DFT results

Ba3Sc2O5Br2 (I4/mmm, No. 139) by r2SCAN+rVV10 => energy offset between the first and second valence bands 0.00 eV
C14H15N5O (P-1, No. 2) by r2SCAN+rVV10 => energy offset between the first and second valence bands 0.13 eV
Cs3Rb4AgF8 (C2/m, No. 12) by r²SCAN => energy offset between the first and second valence bands 0.77 eV
C13H17ClN2O3S (P-1, No. 2) by r2SCAN+rVV10 => energy offset between the first and second valence bands 0.19 eV
C18H20N2NiO4 (P-1, No. 2) by r2SCAN+rVV10 => energy offset between the first and second valence bands 0.35 eV
Na3BiO4 (P2/c, No. 13) by r²SCAN => energy offset between the first and second valence bands 0.00 eV
TlSrSeBr (R3m, No. 160) by r2SCAN+rVV10 => energy offset between the first and second valence bands 0.50 eV
Sc3GaO6 (Cmc21) by r²SCAN => energy offset between the first and second valence bands 0.09 eV
SrSnSe2 (R-3m, No. 166) by r2SCAN+rVV10 => energy offset between the first and second valence bands 1.25 eV
HfTiCo2Bi2 (Pm) by r²SCAN => energy offset between the first and second valence bands 0.00 eV
LaZnInS3 (Pnma, No. 62) by r²SCAN => energy offset between the first and second valence bands 0.32 eV
Tl3Tb2HoTe6 (C2/m) by r2SCAN+rVV10 => energy offset between the first and second valence bands 0.91 eV
K2PdBr2Cl4 (I4/mmm, No. 139) by r2SCAN+rVV10 => energy offset between the first and second valence bands 0.00 eV
C16H12AgClN2O4S (P-1) by r2SCAN+rVV10 => energy offset between the first and second valence bands 0.01 eV
K2Ti(OH)6 (R-3, No. 148) by r2SCAN+rVV10 => energy offset between the first and second valence bands 0.31 eV
C3H8CaNO7P (P2_1, No. 4) by r2SCAN+rVV10 => energy offset between the first and second valence bands 0.00 eV